First-principles data

r2SCAN+U predicts that Cu2PdO4 [Imma] (remark: the magnetic order is undecided) has a maximum local moment m_max of 0.72 Bohr magnetons, a net magnetization of 0.31 T and an energy by which FM order is favored over the best competing order of 0.0 meV per magnetic atom.
r²SCAN predicts that manganese gallium boride (MnGaB) [Cmmm, orthorhombic] has a maximum local moment m_max of 2.45 Bohr magnetons, a net magnetization of 0.00 T, an abs((N_↑ − N_↓)/(N_↑ + N_↓)) at E_F of 0.00 % and an energy by which FM order is favored over the best competing order of -8 meV per magnetic atom.
r2SCAN+rVV10 gives VCdCaO3Te [P2_1, monoclinic] (remark: the magnetic order is undecided) a maximum local moment m_max of 0.74 Bohr magnetons, a net magnetization of 0.08 T and an energy by which FM order is favored over the best competing order of 0.0 meV per magnetic atom.
r²SCAN gives Ti2Zn3Si [P63/mmc] a maximum local moment m_max of 0.78 Bohr magnetons, a net magnetization of 0.00 T, an abs((N_↑ − N_↓)/(N_↑ + N_↓)) at E_F of 0.00 % and an energy by which FM order is favored over the best competing order of -7 meV per magnetic atom.
r2SCAN+rVV10 predicts that magnesium chromium arsenide (Mg5CrAs4) [P-3m1, trigonal] has a maximum local moment m_max of 3.47 Bohr magnetons, an abs((N_↑ − N_↓)/(N_↑ + N_↓)) at E_F of 26 % and an energy by which FM order is favored over the best competing order of -152 meV per magnetic atom.
r²SCAN gives TaMoCo6 [P-6m2] a maximum local moment m_max of 1.26 Bohr magnetons, a net magnetization of 0.00 T, an abs((N_↑ − N_↓)/(N_↑ + N_↓)) at E_F of 0.00 % and an energy by which FM order is favored over the best competing order of -13 meV per magnetic atom.
r2SCAN+U gives iron gallium oxide (Fe3GaO6) [R3, rhombohedral] a maximum local moment m_max of 3.93 Bohr magnetons, a net magnetization of 0.58 T and an energy by which FM order is favored over the best competing order of -166 meV per magnetic atom.
r2SCAN+U gives KFePtO4 [P2/c] a maximum local moment m_max of 3.99 Bohr magnetons, a net magnetization of 0.00 T and an energy by which FM order is favored over the best competing order of -1 meV per magnetic atom.
r²SCAN gives Cu2VO5 [Pnnm] a maximum local moment m_max of 0.50 Bohr magnetons, a net magnetization of 0.00 T and an energy by which FM order is favored over the best competing order of -45 meV per magnetic atom.
r2SCAN+U gives Ca3Ni4Mn(SO4)8 [C2/m] (remark: the magnetic order is undecided) a maximum local moment m_max of 4.35 Bohr magnetons, a net magnetization of 0.02 T and an energy by which FM order is favored over the best competing order of -3 meV per magnetic atom.
r2SCAN+rVV10 gives strontium bismuth manganese oxide (SrBiMn2O6) [I4mm, tetragonal] a maximum local moment m_max of 2.93 Bohr magnetons, a net magnetization of 0.71 T, an abs((N_↑ − N_↓)/(N_↑ + N_↓)) at E_F of 100 % and an energy by which FM order is favored over the best competing order of 19 meV per magnetic atom.
r²SCAN gives mu-Ni7Ta6 a maximum local moment m_max of 0.50 Bohr magnetons, a net magnetization of 0.00 T, an abs((N_↑ − N_↓)/(N_↑ + N_↓)) at E_F of 0.00 % and an energy by which FM order is favored over the best competing order of -4 meV per magnetic atom.
r²SCAN predicts that zirconium manganese germanide (Zr2Mn3Ge) [P6_3/mmc, hexagonal] has a maximum local moment m_max of 3.39 Bohr magnetons, a net magnetization of 0.00 T, an abs((N_↑ − N_↓)/(N_↑ + N_↓)) at E_F of 0.00 % and an energy by which FM order is favored over the best competing order of -52 meV per magnetic atom.
HSE06+D3 gives rubidium copper iron chloride (Rb2CuFeCl6) [Fm-3m, cubic] a maximum local moment m_max of 4.03 Bohr magnetons, a net magnetization of 0.00 T and an energy by which FM order is favored over the best competing order of -44 meV per magnetic atom.
r²SCAN predicts that tungsten iron silicide (WFeSi) [Ama2, orthorhombic] has a maximum local moment m_max of 1.57 Bohr magnetons, a net magnetization of 0.00 T, an abs((N_↑ − N_↓)/(N_↑ + N_↓)) at E_F of 0.00 % and an energy by which FM order is favored over the best competing order of -8 meV per magnetic atom.
r²SCAN gives intermetallic Sc2MoFe3 [R-3m, rhombohedral] a maximum local moment m_max of 2.39 Bohr magnetons, a net magnetization of 0.00 T, an abs((N_↑ − N_↓)/(N_↑ + N_↓)) at E_F of 0.00 % and an energy by which FM order is favored over the best competing order of -91 meV per magnetic atom.
r2SCAN+rVV10 gives copper cobalt indium selenide (CuCoIn2Se5) [Pm, monoclinic] a maximum local moment m_max of 2.27 Bohr magnetons, a net magnetization of 0.00 T, an abs((N_↑ − N_↓)/(N_↑ + N_↓)) at E_F of 0.00 % and an energy by which FM order is favored over the best competing order of -44 meV per magnetic atom.
r²SCAN predicts that ordered Mn3Ge0.5Si0.5 [P4/mmm, tetragonal] has a maximum local moment m_max of 3.55 Bohr magnetons, a net magnetization of 0.263 T, an abs((N_↑ − N_↓)/(N_↑ + N_↓)) at E_F of 70 % and an energy by which FM order is favored over the best competing order of -193 meV per magnetic atom.
r2SCAN+rVV10 predicts that lithium gadolinium sulfide (LiGd2S3) [C2/c, monoclinic] has a maximum local moment m_max of 7.06 Bohr magnetons, a net magnetization of 0.00 T, an abs((N_↑ − N_↓)/(N_↑ + N_↓)) at E_F of 0.00 % and an energy by which FM order is favored over the best competing order of -15 meV per magnetic atom.
r2SCAN+U predicts that samarium titanium oxide (SmTiO3) [Pnma, orthorhombic] (remark: 4f moments left out) has a maximum local moment m_max of 0.68 Bohr magnetons, a net magnetization of 0.19 T and an energy by which FM order is favored over the best competing order of 4 meV per magnetic atom.
r²SCAN predicts that rutile CrO2 [P42/mnm] has a maximum local moment m_max of 1.83 Bohr magnetons, a net magnetization of 0.83 T, an abs((N_↑ − N_↓)/(N_↑ + N_↓)) at E_F of 100 % and an energy by which FM order is favored over the best competing order of 49 meV per magnetic atom. In experiments on it, the saturation magnetisation is 0.651 T (300 K).
r²SCAN predicts that PuOTe [P4/nmm, tetragonal] has a maximum local moment m_max of 3.97 Bohr magnetons, a net magnetization of 0.00 T, an abs((N_↑ − N_↓)/(N_↑ + N_↓)) at E_F of 0.00 % and an energy by which FM order is favored over the best competing order of -13 meV per magnetic atom.
r²SCAN gives calcium iridium oxide (Ca3IrO6) [R-3, rhombohedral] a maximum local moment m_max of 1.21 Bohr magnetons, a net magnetization of 0.00 T and an energy by which FM order is favored over the best competing order of -23 meV per magnetic atom.
r²SCAN predicts that intermetallic HfFeCu2 [R3m, rhombohedral] has a maximum local moment m_max of 2.95 Bohr magnetons, a net magnetization of 0.25 T, an abs((N_↑ − N_↓)/(N_↑ + N_↓)) at E_F of 20 % and an energy by which FM order is favored over the best competing order of -61 meV per magnetic atom.